Computed values

Within MS2, PbGe$_3$Te$_4$ (R3m) is found to have a unit cell volume (hexagonal axes) of 680.5 Å³ and a number of atoms in the cell of 24. NbTaMg$_4$N$_6$ (C2) was studied in SevenNet-l3i5 (machine-learned potential), where its conventional cell volume equals 256.2 Å³ and its number of formula units Z equals 2. Within r2SCAN, NiMn$_2$Ba$_2$Sb$_4$ (P4mm) is found to have a unit cell volume (Z = 1) of 245.6 Å³. Within r2SCAN, RaCu2S2 (C2/m) is found to have a conventional cell volume of 425.8 Å³ and a number of formula units Z of 4. Within PBEsol, Nb$_2$Ti$_2$ZrHfN$_6$ (P3m1) is found to have a volume of the unit cell (24 atoms) of 251.1 Å³. Within PBEsol, Al$_4$BP$_5$ (I$\bar{4}$m2) is found to have a unit-cell volume of 370.7 Å³ and a number of formula units Z of 2. Within r2SCANh, SrAs$_2$ (P2$_1$/m) is found to have a volume of the conventional unit cell of 155.3 Å³ and a number of atoms in the cell of 6. magnesia (MgO) (I4/m) was studied in r2SCAN, where its unit cell volume (16 atoms) equals 223.9 Å³. Within r2SCAN+U, WSiO$_4$ (I4$_1$/a) is found to have a volume of the conventional unit cell (Z = 4) of 221.3 Å³ and a volume per atom of 9.220 Å³. Pt (Fm-3m) was studied in PBE, where its unit cell volume (4 atoms) equals 62.46 Å³. Within r2SCAN, BeBa$_3$O$_3$Te (P6$_3$/mmc) is found to have a volume of the unit cell of 410.2 Å³ and a number of atoms in the cell of 16. Within PBEsol, Ti$_3$ZrB$_8$ (P6/mmm) is found to have a unit cell volume of 106.1 Å³ and a number of formula units Z of 1. Mn$_2$Y$_2$GeSi (P4mm) was studied in r2SCAN, where its volume of the conventional unit cell (6 atoms) equals 118.0 Å³ and its volume per atom equals 19.67 Å³. Within r2SCAN, Zn$_2$SiS$_4$ (I$\bar{4}$) is found to have a unit cell volume of 280.6 Å³ and a number of atoms in the cell of 14. Within MACE-MPA-0 (machine-learned potential), HfZrSnO6 (I4mm) is found to have a cell volume V of 201.1 Å³, a number of formula units Z of 2 and a volume per atom of 11.17 Å³. PZT 50/50 (Pb$_2$ZrTiO$_6$) (P4mm) was studied in r2SCAN+rVV10, where its volume of the conventional unit cell equals 135.8 Å³ and its number of atoms in the cell equals 10.